## Sc6AtO12 (space group R-3)
r²SCAN results
average atomic basin volume of scandium from Bader analysis: 8.6 Å³
average atomic basin volume of astatine from Bader analysis: 12.8 Å³
average atomic basin volume of oxygen from Bader analysis: 13.4 Å³

## Rb6Si2OS6 (space group P21/c)
r2SCAN+rVV10 results
average atomic basin volume of rubidium from Bader analysis: 28.4 Å³
average atomic basin volume of silicon from Bader analysis: 4.9 Å³
average atomic basin volume of oxygen from Bader analysis: 16.4 Å³
average atomic basin volume of sulfur from Bader analysis: 37.7 Å³

## Ti3V3Au2 (space group Pmm2)
r²SCAN results
average atomic basin volume of titanium from Bader analysis: 11.4 Å³
average atomic basin volume of vanadium from Bader analysis: 13.2 Å³
average atomic basin volume of gold from Bader analysis: 25.2 Å³

## Ag2In (space group C2/c)
r²SCAN results
average atomic basin volume of silver from Bader analysis: 18.8 Å³
average atomic basin volume of indium from Bader analysis: 19.2 Å³

## YZrP (space group I4/mmm)
r²SCAN results
average atomic basin volume of yttrium from Bader analysis: 17.2 Å³
average atomic basin volume of zirconium from Bader analysis: 17.8 Å³
average atomic basin volume of phosphorus from Bader analysis: 27.8 Å³

## Ba2SrF6 (space group Immm)
r²SCAN results
average atomic basin volume of barium from Bader analysis: 23.9 Å³
average atomic basin volume of strontium from Bader analysis: 17.0 Å³
average atomic basin volume of fluorine from Bader analysis: 16.3 Å³

## Fe5Si3 (space group Im-3m)
r²SCAN results
average atomic basin volume of iron from Bader analysis: 10.4 Å³
average atomic basin volume of silicon from Bader analysis: 10.3 Å³

## Na3WN3 (space group Cc)
r²SCAN results
average atomic basin volume of sodium from Bader analysis: 9.3 Å³
average atomic basin volume of tungsten from Bader analysis: 13.2 Å³
average atomic basin volume of nitrogen from Bader analysis: 21.7 Å³

## Li4TaO4 (space group I4/m)
r²SCAN results
average atomic basin volume of lithium from Bader analysis: 3.0 Å³
average atomic basin volume of tantalum from Bader analysis: 14.2 Å³
average atomic basin volume of oxygen from Bader analysis: 17.2 Å³

## ZrCuGa2 (space group P4/mmm)
r²SCAN results
average atomic basin volume of zirconium from Bader analysis: 14.2 Å³
average atomic basin volume of copper from Bader analysis: 15.2 Å³
average atomic basin volume of gallium from Bader analysis: 17.3 Å³

## Mg6CoGa2 (space group Imm2)
r²SCAN results
average atomic basin volume of magnesium from Bader analysis: 7.4 Å³
average atomic basin volume of cobalt from Bader analysis: 43.3 Å³
average atomic basin volume of gallium from Bader analysis: 39.8 Å³

## SrIrAl (space group Pbcm)
r²SCAN results
average atomic basin volume of strontium from Bader analysis: 19.9 Å³
average atomic basin volume of iridium from Bader analysis: 36.4 Å³
average atomic basin volume of aluminum from Bader analysis: 10.3 Å³

## Sc4CoRh2Zn (space group R-3m)
r²SCAN results
average atomic basin volume of scandium from Bader analysis: 10.7 Å³
average atomic basin volume of cobalt from Bader analysis: 19.5 Å³
average atomic basin volume of rhodium from Bader analysis: 26.1 Å³
average atomic basin volume of zinc from Bader analysis: 19.7 Å³

## ZrTaAl2 (space group Pnma)
r²SCAN results
average atomic basin volume of zirconium from Bader analysis: 16.0 Å³
average atomic basin volume of tantalum from Bader analysis: 21.4 Å³
average atomic basin volume of aluminum from Bader analysis: 17.9 Å³

## Ni9Ge2Si (space group P4/mmm)
r²SCAN results
average atomic basin volume of nickel from Bader analysis: 10.5 Å³
average atomic basin volume of germanium from Bader analysis: 12.2 Å³
average atomic basin volume of silicon from Bader analysis: 10.7 Å³

## NbNi2TeSe2 (space group P21/m)
r2SCAN+rVV10 results
average atomic basin volume of nickel from Bader analysis: 12.3 Å³
average atomic basin volume of niobium from Bader analysis: 13.6 Å³
average atomic basin volume of tellurium from Bader analysis: 31.3 Å³
average atomic basin volume of selenium from Bader analysis: 25.7 Å³

## Ca3IrO6 (space group P21/c)
r²SCAN results
average atomic basin volume of calcium from Bader analysis: 11.6 Å³
average atomic basin volume of iridium from Bader analysis: 10.4 Å³
average atomic basin volume of oxygen from Bader analysis: 13.7 Å³

## Ba3Ge4P6 (space group P21/m)
r2SCAN+rVV10 results
average atomic basin volume of barium from Bader analysis: 26.9 Å³
average atomic basin volume of germanium from Bader analysis: 17.8 Å³
average atomic basin volume of phosphorus from Bader analysis: 29.2 Å³

## NiRuPt6 (space group C2/m)
r²SCAN results
average atomic basin volume of nickel from Bader analysis: 10.1 Å³
average atomic basin volume of ruthenium from Bader analysis: 13.1 Å³
average atomic basin volume of platinum from Bader analysis: 15.7 Å³

## Rb2PaMoO6 (space group I4/mmm)
r²SCAN results
average atomic basin volume of rubidium from Bader analysis: 20.7 Å³
average atomic basin volume of protactinium from Bader analysis: 15.8 Å³
average atomic basin volume of molybdenum from Bader analysis: 9.6 Å³
average atomic basin volume of oxygen from Bader analysis: 13.5 Å³

## Sr2PdSb3 (space group Pmm2)
r2SCAN+rVV10 results
average atomic basin volume of strontium from Bader analysis: 20.8 Å³
average atomic basin volume of palladium from Bader analysis: 27.8 Å³
average atomic basin volume of antimony from Bader analysis: 36.9 Å³

## K2PI5 (space group I4mm)
r2SCAN+rVV10 results
average atomic basin volume of potassium from Bader analysis: 24.6 Å³
average atomic basin volume of phosphorus from Bader analysis: 19.5 Å³
average atomic basin volume of iodine from Bader analysis: 49.6 Å³

## YPtAl6 (space group P4/mmm)
r²SCAN results
average atomic basin volume of yttrium from Bader analysis: 17.6 Å³
average atomic basin volume of platinum from Bader analysis: 38.4 Å³
average atomic basin volume of aluminum from Bader analysis: 15.1 Å³

## ordered PtGe0.5Si0.5 (space group Pmc21)
r²SCAN results
average atomic basin volume of platinum from Bader analysis: 19.4 Å³
average atomic basin volume of germanium from Bader analysis: 13.1 Å³
average atomic basin volume of silicon from Bader analysis: 11.1 Å³